1. GdYbSe3 (Cmcm): r2SCAN+rVV10 Fermi-level density of states 0.36 per eV per atom
2. Zr₂Nb₂CN₃ (Cmmm, #65): r²SCAN formation enthalpy -1.37 eV/atom
3. La₂Ir₄Sn₃Sb (P4̄m2, #115): r²SCAN n(Sb 5p) per atom summed over filled states 3.2, occupied Sb 5p band centre relative to E_F -4.23 eV
4. Mg8NiAg2 (C2/m): r²SCAN principal EFG component V_zz at the Ni site 1.07 ×10²¹ V/m², (V_xx − V_yy)/V_zz at the Ni site 0.88, modulus of the nickel nuclear quadrupole coupling e²Qq/h 4.19 MHz, highest pure quadrupole resonance frequency of nickel 2.35 MHz, principal EFG component V_zz at the Ag site 2.72 ×10²¹ V/m², (V_xx − V_yy)/V_zz at the Ag site 0.70
5. ZnTa2O6 (C2/m): r2SCAN+D3(BJ) wavenumber of the lowest-lying optical phonon at the Brillouin zone centre (negative if imaginary) -111.0 cm-1, mean high-frequency relative permittivity 4.266, long-wavelength index of refraction (isotropic average) 2.065
6. (001) Ba₃B₆O₁₁F₂ surface (P2₁, #4), outermost layer BaO, subsurface BO, from the bulk band edges: r²SCAN surface electron affinity (EA) -0.35 eV
7. Sn3GeO8 (Immm), Dy on Sn's site, site 2a at 0 0 0, in the growth that favours it most: r2SCAN with HSE06 band edges (remark: further charges may be stable) midgap formation energy 2.62 eV
8. SrFeO4 (I41/a): r²SCAN density ρ 4.18 g/cc, signed distance to the hull of all other phases (positive above) 69 meV per atom, cohesive energy (E_coh) 4.81 eV/atom
9. Cd4ZnHgSe6 (P1): Stillinger-Weber (force field) (remark: without LO-TO splitting) maximum zone-center phonon frequency (no LO-TO splitting) 297 cm-1
10. P6₂22 TaGe₂(0001) grown on P4̄m2 InGaSb₂(100) [zincblende (110)]: r2SCAN+rVV10 (remark: this method failed a lab check: work of separation) W_sep 1.21 J/m2
11. Pm3̄m TiIr₃(100) grown on P6₃/mcm Sc₅Ge₃(101̄0): r2SCAN+rVV10 W_sep 5.03 J/m2, smallest cross-interface atomic separation 2.42 Å, CPD 0.58 eV
12. NaCaIrH6 (F-43m): r2SCAN+SOC depth of the split-off band below the valence-band maximum 0.58 eV, spin splitting of the valence band 42 meV, conduction-band spin splitting 0.00 meV, SOC-induced spin-splitting parameter α (conduction band) 0.15 eV Å
13. La4Y2O9 (C2/m), (20-1) surface: G₀W₀@r2SCAN, with the vacuum from r2SCAN G0W0 ionization potential of the most stable surface 7.06 eV, electron affinity χ of the lowest-energy surface from G_0W_0 1.35 eV
14. In₂AsP (I4̄2d, #122), phosphorus self-interstitial, Δμ at the growth limit of lowest defect ΔH_f: r2SCAN+rVV10 with HSE06 band edges midgap formation energy 2.54 eV
15. Sr₂CaAmO₆ (P2₁/c, #14): r²SCAN energy above the hull (EAH) 0.0 meV per atom, cohesive energy (E_coh) 5.38 eV/atom, density ρ 6.15 g/cc, formation energy with SOC -2.969 eV/atom
16. YScMgCo (P4mm): r²SCAN color coordinate L* 77, color coordinate a* -3, colour coordinate b* -2, CIE 1976 a,b chroma 3
17. PtP₂S₆ (C2, #5), substitutional chlorine on the sulfur site, 4c (0.24, -0.0, 0.76): r2SCAN+rVV10 with HSE06 band edges unpaired electron number in the q = +1 state 0.00, unpaired electron number in the q = 0 state 1, unpaired electron number in the q = -1 state 0.00
18. WRu₃ (P6̄m2, #187): r²SCAN ħω_max 30 meV
19. CaAg₂RhF₈ (P2/m, #10): r²SCAN principal EFG component V_zz at the Ag site -4.48 ×10²¹ V/m², (V_xx − V_yy)/V_zz at the Ag site 0.80, principal EFG component V_zz at the Ca site 4.60 ×10²¹ V/m², (V_xx − V_yy)/V_zz at the Ca site 0.34, modulus of the calcium nuclear quadrupole coupling e²Qq/h 4.54 MHz, highest pure quadrupole resonance frequency of calcium 0.962 MHz
20. ZrNb₃Ru (R3m, #160): r²SCAN unit cell dimension a 4.650 Å, unit-cell parameter c 14.08 Å, density ρ 8.898 g/cc, mean nearest-neighbour distance 2.761 Å
21. Y₈C₃Se₄O (R3̄m, #166), neutral missing selenium atom (site 2 of 2), supercell of 32 atoms: GGA-PBEsol DOS within ~0.4 eV of E_F 0.335 states/eV per atom
22. sigma-Ni₂P₂O₇, T = 600 K: r2SCAN+U intragranular κ_lat along the a axis (grain size 100 nm) 1.9 W/m-K, lattice contribution to the thermal conductivity along b within one grain of size 100 nm 1.8 W/m-K, phonon thermal conductivity in the c direction inside one 100 nm grain 1.8 W/m-K
23. Ca₄P₂S (Cmmm, #65): r²SCAN bulk modulus B 41 GPa
24. (102) Sr₂RhF₇ surface (P2₁/c, #14), outermost layer 4 F, subsurface F: r²SCAN surface energy per unit area 0.61 J/m2